First-principles data

formula	symmetry	method	net moment [μB/formula unit]
Li6SbAs	I41/amd, no. 141	r2SCAN meta-GGA	0.00
Cd4ZnTe5	I-4, no. 82	r2SCAN meta-GGA	0.00
Li2ZnSi	P63/mmc	r2SCAN meta-GGA	0.00
WMoO6	Fm-3m, no. 225	r²SCAN+U	0.00